crystal; symmetry; functional; conventional cell volume [Å³]; number of formula units Z
Sn3MgO4; Amm2; r2SCAN+rVV10; 273.4; 2